Ba8As4OF2 [I4/mmm, No. 139]; r²SCAN+rVV10; electron effective mass 0.59 m0
Sc16InGe15O56 [R-3m, No. 166]; HSE06; calculated band gap 0.00 eV
Mg4Sn3 [Immm]; PBEsol; formation energy -0.16 eV/atom
Pd14PtAg [Amm2, No. 38]; r²SCAN with spin–orbit coupling; orbital moment of Pt for c-axis magnetisation 0.187 μB
sphalerite zinc telluride, Cl–vacancy complex (Cl(Te)–V(Te)); r²SCAN (remark: the host may rearrange around Cl_Te–v_Te(-1); the host may rearrange around Cl_Te(-1); v_Te can rearrange into a lower defect); complex binding energy (energy released on pairing) for Cl(Te)′ + V(Te)× ⇌ (Cl(Te)–V(Te))′ 1.24 eV
Ba2PaAmO6 [R-3m, No. 166]; HSE06; calculated band gap 3.07 eV
MgTiO3 [Cmcm]; MACE-MPA-0+D3(BJ) (machine-learned potential); lowest zone-center optical phonon frequency (negative if imaginary) -64.72 cm^-1
PX-phase lead titanate, CB electrons; r²SCAN with spin–orbit coupling; largest ratio of power factor to scattering time at room temperature 4.8 ×10¹⁰ W/(m K² s); largest ratio of power factor to scattering time at 600 K 10 ×10¹⁰ W/(m K² s); largest ratio of power factor to scattering time at 900 K 13 ×10¹⁰ W/(m K² s)